Calculated properties

Be19SiO2N10 [P63/mmc]
functional: SCAN
E$_{f}$: -1.14 eV per atom

NbHf5C6 [P-3m1]
functional: SG4
E$_{f}$: -0.97 eV per atom

TaV$_{5}$Mo$_{4}$ [P4/mmm]
functional: r2SCAN
E$_{f}$: -0.10 eV per atom

Al$_{2}$VS$_{4}$ [P$\bar{3}$m1]
functional: r²SCAN+rVV10
E$_{f}$: -1.27 eV per atom

SrNb$_{7}$O$_{9}$ [P4/mmm]
functional: r2SCAN
E$_{f}$: -2.50 eV per atom

c-trizirconium tetranitride [I$\bar{4}$3d]
functional: vdW-DF3-opt2
E$_{f}$: -1.76 eV per atom

Cd$_{0.1}$Zn$_{0.9}$Te [P6$_{3}$mc], random alloy
functional: r²SCAN+rVV10
E$_{f}$: -0.52 eV per atom

La4Fe6O15 [Cm]
functional: HSE06
E$_{f}$: -2.49 eV per atom

Tl$_{2}$MgCoF$_{6}$ [Fm$\bar{3}$m]
functional: r²SCAN+U
E$_{f}$: -2.65 eV per atom

SnHfReS$_{6}$ [P3m1]
functional: rMS-RPBEl
remark: doubtful: it includes the strain energy of another functional's geometry
E$_{f}$: -0.53 eV per atom

Ca$_{5}$As$_{3}$ [P6$_{3}$/mcm]
functional: r2SCAN
E$_{f}$: -1.31 eV per atom

CaSbF$_{5}$ [C2/c]
functional: r2SCAN
E$_{f}$: -3.16 eV per atom